Computed values

- Na$_3$CuH$_4$ (#121): HSE cell volume V (Z = 2) 216.5 Å³
- SrCa7Mn7CrO21 (P1): r2SCAN+U cell volume V (37 atoms) 443.6 Å³, volume per atom 11.99 Å³
- Mg$_2$PtSi (#194): r²SCAN cell volume V (Z = 2) 134.8 Å³, volume per atom 16.85 Å³
- InB$_3$N$_3$P (#160): HSE12s cell volume V (hexagonal axes, 24 atoms) 226.6 Å³, volume per atom 9.444 Å³
- Co$_7$Ga$_3$ (#12): MACE-MPA-0 (machine-learned potential) cell volume V 233.6 Å³, number of atoms in the cell 20, volume per atom 11.68 Å³
- BaAl$_4$SnTe$_8$ (#5): r²SCAN cell volume V (28 atoms) 977.8 Å³
- NiCu$_2$Al$_3$ (#42): SevenNet-l3i5 (machine-learned potential) (remark: doubtful: it relaxed to a cell whose proportions differ from the given one's by over 8%) cell volume V 330.8 Å³, number of atoms in the cell 24, volume per atom 13.78 Å³
- V$_5$Se$_2$S$_2$ (#12): HSE cell volume V 260.0 Å³, number of atoms in the cell 18
- fluorite-type PtGa2 (Fm-3m): GGA-PBEsol cell volume V (Z = 4) 210.6 Å³
- Li$_3$VO$_4$·6H$_2$O (#146): r²SCAN cell volume V (hexagonal axes, 78 atoms) 688.7 Å³
- BaCaZnN$_2$ (#107): SevenNet-0 (machine-learned potential) cell volume V (10 atoms) 201.2 Å³, volume per atom 20.12 Å³
- RuHfSn2O6 (No. 123): GGA-PBEsol cell volume V 128.2 Å³, number of formula units Z 1
- PbSiCSn (#156): rev-vdW-DF2 cell volume V 242.4 Å³, number of atoms in the cell 12
- Mg$_2$Pd$_3$Au (#65): r²SCAN cell volume V 189.6 Å³, number of formula units Z 2
- ordered MgSe$_{0.5}$Te$_{0.5}$ (#160): LAK cell volume V (hexagonal axes) 365.2 Å³, number of atoms in the cell 12
- InNiBi (#216): HSE cell volume V (12 atoms) 258.3 Å³
- MgZrIr$_4$Zn$_2$ (#123): r²SCAN cell volume V 118.7 Å³, number of atoms in the cell 8
- HfZrTiSeS5 (Cm): r2SCAN+D3(BJ) cell volume V (18 atoms) 395.5 Å³
- SrTh$_2$N$_2$F$_4$ (#139): r²SCAN cell volume V (Z = 2) 289.1 Å³
- SrPb$_3$Cu$_2$O$_4$F$_4$ (#38): r²SCAN cell volume V 417.7 Å³, number of formula units Z 2, volume per atom 14.92 Å³
- L12 FeCu$_3$: EAM (force field) (remark: not the ground state) cell volume V (Z = 1) 47.71 Å³
- β-Bi$_2$Ti$_4$O$_{11}$: r²SCAN cell volume V 414.8 Å³, number of formula units Z 2, volume per atom 12.20 Å³
- Ta2Mn (I4/mmm): HSEsol+SOC cell volume V 91.07 Å³, number of formula units Z 2, volume per atom 15.18 Å³
- AgAuPb$_8$ (#21): SevenNet-l3i5 (machine-learned potential) cell volume V (Z = 2) 593.4 Å³
- Pb$_2$ZrTiO$_6$ (#160): SevenNet-l3i5 (machine-learned potential) cell volume V (hexagonal axes) 420.0 Å³, number of atoms in the cell 30
- Sr3Ir2O9 (R-3c): r²SCAN cell volume V (hexagonal axes) 1093 Å³, number of formula units Z 6
- Ni$_2$SnSe$_3$ (#166): r2SCAN+rVV10 cell volume V (hexagonal axes, 36 atoms) 692.6 Å³, volume per atom 19.24 Å³
- AgAsSe (#62): PET-OMAD-S (machine-learned potential) cell volume V 299.5 Å³, number of atoms in the cell 12
- GdNiP$_2$ (#129): GGA-PBEsol cell volume V (8 atoms) 129.1 Å³
- Be$_6$NiO$_8$ (#225): MACE-MPA-0+D3(BJ) (machine-learned potential) cell volume V (Z = 4) 403.0 Å³
- Zn$_3$HgSTe$_3$ (#25): Stillinger-Weber (force field) cell volume V 218.7 Å³, number of formula units Z 1
- YVO3 (Imma): CHGNet 0.3.0 (machine-learned potential) cell volume V (Z = 4) 237.6 Å³